Calculated properties

Compound & Symmetry & Theory & Result \\
\hline
EuNi2Si2 & I4/mmm, no. 139 & r2SCAN & bulk resistivity times mean free path along the axis where the product is largest 14.5 ×10⁻¹⁶ Ω m² \\
La2InGa2 & Cmmm, no. 65 & r2SCAN & bulk resistivity times mean free path along the axis where the product is largest 33.2 ×10⁻¹⁶ Ω m² \\
LaSc2Ag2 & P4/mbm, no. 127 & r2SCAN & bulk resistivity times mean free path along the axis where the product is largest 27.2 ×10⁻¹⁶ Ω m²; degree of transport spin polarisation 0.0 % \\
Mg17RhZn11 & Cm, no. 8 & r2SCAN & bulk resistivity times mean free path along the axis where the product is largest 20.6 ×10⁻¹⁶ Ω m² \\
Ca2PdGa3 & P6_3/mmc, no. 194 & r2SCAN & bulk resistivity times mean free path along the axis where the product is largest 18.8 ×10⁻¹⁶ Ω m² \\
ordered Zr0.5Ti0.5As0.5P0.5 & P6_3mc, no. 186 & r2SCAN & bulk resistivity times mean free path along the axis where the product is largest 43.2 ×10⁻¹⁶ Ω m² \\
ScTi2GaC & P4/mmm, no. 123 & r2SCAN & bulk resistivity times mean free path along the axis where the product is largest 15.4 ×10⁻¹⁶ Ω m² \\
LaPd3Pt2 & P6/mmm, no. 191 & r2SCAN & bulk resistivity times mean free path along the axis where the product is largest 17.3 ×10⁻¹⁶ Ω m² \\
FePd9Bi2 & P4/mmm, no. 123 & r2SCAN & bulk resistivity times mean free path along the axis where the product is largest 30.2 ×10⁻¹⁶ Ω m²; degree of transport spin polarisation -15 % \\
Mn5Al & Cmmm, no. 65 & r2SCAN & bulk resistivity times mean free path along the axis where the product is largest 14.8 ×10⁻¹⁶ Ω m²; degree of transport spin polarisation 4 % \\
Mg3Pt4Al7 & C2/m, no. 12 & r2SCAN & bulk resistivity times mean free path along the axis where the product is largest 23.1 ×10⁻¹⁶ Ω m² \\
Mo2NiB2 & P4/mbm & r2SCAN & bulk resistivity times mean free path along the axis where the product is largest 14.0 ×10⁻¹⁶ Ω m² \\
Zr2Cu2In & P4/mbm, no. 127 & r2SCAN & bulk resistivity times mean free path along the axis where the product is largest 37.7 ×10⁻¹⁶ Ω m² \\
VRhPt2 & Amm2, no. 38 & r2SCAN & bulk resistivity times mean free path along the axis where the product is largest 19.4 ×10⁻¹⁶ Ω m²; degree of transport spin polarisation 42 % \\
DyPdZn & P-62m, no. 189 & r2SCAN & bulk resistivity times mean free path along the axis where the product is largest 20.2 ×10⁻¹⁶ Ω m² \\
Rh5CuZn2B2 & P4/mbm, no. 127 & r2SCAN & bulk resistivity times mean free path along the axis where the product is largest 35.9 ×10⁻¹⁶ Ω m² \\
Mg3NbPd12 & P4/mmm, no. 123 & r2SCAN & bulk resistivity times mean free path along the axis where the product is largest 18.0 ×10⁻¹⁶ Ω m² \\
ordered LaPtSb0.5P0.5 & P3m1, no. 156 & r2SCAN & bulk resistivity times mean free path along the axis where the product is largest 91.3 ×10⁻¹⁶ Ω m² \\
Sc3Zr3RuBi2 & P-62m, no. 189 & r2SCAN & bulk resistivity times mean free path along the axis where the product is largest 31.9 ×10⁻¹⁶ Ω m²; degree of transport spin polarisation 15 % \\
Zr2TaPd9 & P4/mmm, no. 123 & r2SCAN & bulk resistivity times mean free path along the axis where the product is largest 28.5 ×10⁻¹⁶ Ω m²; degree of transport spin polarisation 15 % \\
MgZr4Cu & P4/mmm, no. 123 & r2SCAN & bulk resistivity times mean free path along the axis where the product is largest 49.5 ×10⁻¹⁶ Ω m² \\
Hf2Ni9Al & P4/mmm, no. 123 & r2SCAN & bulk resistivity times mean free path along the axis where the product is largest 43.2 ×10⁻¹⁶ Ω m²; degree of transport spin polarisation 6 % \\
TaIrAu & Imm2 & r2SCAN & bulk resistivity times mean free path along the axis where the product is largest 45.7 ×10⁻¹⁶ Ω m² \\
SrAgZn & Pnma, no. 62 & r2SCAN & bulk resistivity times mean free path along the axis where the product is largest 23.8 ×10⁻¹⁶ Ω m² \\
CaAgAu2Al2 & P-3m1, no. 164 & r2SCAN & bulk resistivity times mean free path along the axis where the product is largest 19.1 ×10⁻¹⁶ Ω m² \\
Ca3Au7Si2 & P2/m & r2SCAN & bulk resistivity times mean free path along the axis where the product is largest 28.0 ×10⁻¹⁶ Ω m² \\
Sc3Zr3RuTe2 & P-62m, no. 189 & r2SCAN & bulk resistivity times mean free path along the axis where the product is largest 84.4 ×10⁻¹⁶ Ω m² \\
MgZrZn11 & C2/m, no. 12 & r2SCAN & bulk resistivity times mean free path along the axis where the product is largest 20.5 ×10⁻¹⁶ Ω m² \\
Ca3ZnIn & Cmcm, no. 63 & r2SCAN & bulk resistivity times mean free path along the axis where the product is largest 20.8 ×10⁻¹⁶ Ω m² \\
Mn5PdPt4 & Pmmm, no. 47 & r2SCAN & bulk resistivity times mean free path along the axis where the product is largest 70.8 ×10⁻¹⁶ Ω m² \\
Ba2Ta15O32 & R-3, no. 148 & r2SCAN & bulk resistivity times mean free path along the axis where the product is largest 120 ×10⁻¹⁶ Ω m² \\
CaY8 & I4/mmm, no. 139 & r2SCAN & bulk resistivity times mean free path along the axis where the product is largest 53.0 ×10⁻¹⁶ Ω m² \\